{"formula": "NbO(AsO4)", "sg": "P4/n", "xc": "DFT-r2SCAN", "Nb c-axis RMS displacement at 298 K [Å]": 0.064, "root mean square atomic displacement (Nb, ⊥ c, 298 K) [Å]": 0.065, "As c-axis RMS displacement at 298 K [Å]": 0.079, "root mean square atomic displacement (As, ⊥ c, 298 K) [Å]": 0.063, "O c-axis RMS displacement at 298 K [Å]": 0.096, "root mean square atomic displacement (O, ⊥ c, 298 K) [Å]": 0.092}
{"formula": "orthorhombic Ba2MoO5", "sg": "Pna2_1, #33", "xc": "DFT-r2SCAN", "u_rms(O) along a at 298 K [Å]": 0.112, "u_rms(O) along b at 298 K [Å]": 0.103, "O c-axis RMS displacement at 298 K [Å]": 0.106}
{"formula": "Mn2CrSbO6", "sg": "P21/c", "xc": "r²SCAN+U", "u_rms(Mn) along a at 298 K [Å]": 0.079, "u_rms(Mn) along b at 298 K [Å]": 0.076, "Mn c-axis RMS displacement at 298 K [Å]": 0.086, "u_rms(Cr) along a at 298 K [Å]": 0.055, "u_rms(Cr) along b at 298 K [Å]": 0.054, "Cr c-axis RMS displacement at 298 K [Å]": 0.055}
{"formula": "LiBaSb", "sg": "P63/mmc", "xc": "r²SCAN+rVV10", "Li c-axis RMS displacement at 298 K [Å]": 0.193, "root mean square atomic displacement (Li, ⊥ c, 298 K) [Å]": 0.126, "Ba c-axis RMS displacement at 298 K [Å]": 0.108, "root mean square atomic displacement (Ba, ⊥ c, 298 K) [Å]": 0.114, "Sb c-axis RMS displacement at 298 K [Å]": 0.124, "root mean square atomic displacement (Sb, ⊥ c, 298 K) [Å]": 0.094}
{"formula": "hexagonal Nd3NiAlS7", "sg": "P6_3, #173", "xc": "DFT-r2SCAN", "S c-axis RMS displacement at 298 K [Å]": 0.092, "root mean square atomic displacement (S, ⊥ c, 298 K) [Å]": 0.092}
{"formula": "SrBi2Te4", "sg": "R-3m", "xc": "r²SCAN+rVV10", "Sr c-axis RMS displacement at 298 K [Å]": 0.116, "root mean square atomic displacement (Sr, ⊥ c, 298 K) [Å]": 0.105, "Bi c-axis RMS displacement at 298 K [Å]": 0.131, "root mean square atomic displacement (Bi, ⊥ c, 298 K) [Å]": 0.114, "Te c-axis RMS displacement at 298 K [Å]": 0.114, "root mean square atomic displacement (Te, ⊥ c, 298 K) [Å]": 0.106}
{"formula": "monoclinic Y3Co2Ge4", "sg": "C2/m, #12", "xc": "DFT-r2SCAN", "u_rms(Ge) along a at 298 K [Å]": 0.087, "u_rms(Ge) along b at 298 K [Å]": 0.073, "Ge c-axis RMS displacement at 298 K [Å]": 0.080}
{"formula": "monoclinic BaSrSiS4", "sg": "P2_1/m, #11", "xc": "r²SCAN+rVV10", "u_rms(Si) along a at 298 K [Å]": 0.101, "u_rms(Si) along b at 298 K [Å]": 0.105, "Si c-axis RMS displacement at 298 K [Å]": 0.097, "u_rms(S) along a at 298 K [Å]": 0.121, "u_rms(S) along b at 298 K [Å]": 0.145, "S c-axis RMS displacement at 298 K [Å]": 0.111}
{"formula": "triclinic Ca4TaN4", "sg": "P-1, #2", "xc": "DFT-r2SCAN", "u_rms(Ca) along a at 298 K [Å]": 0.087, "u_rms(Ca) along b at 298 K [Å]": 0.090, "Ca c-axis RMS displacement at 298 K [Å]": 0.090, "u_rms(Ta) along a at 298 K [Å]": 0.064, "u_rms(Ta) along b at 298 K [Å]": 0.069, "Ta c-axis RMS displacement at 298 K [Å]": 0.068}
{"formula": "Sc2Se3", "sg": "R-3m", "xc": "r²SCAN+rVV10", "Sc c-axis RMS displacement at 298 K [Å]": 0.109, "root mean square atomic displacement (Sc, ⊥ c, 298 K) [Å]": 0.093, "Se c-axis RMS displacement at 298 K [Å]": 0.098, "root mean square atomic displacement (Se, ⊥ c, 298 K) [Å]": 0.093}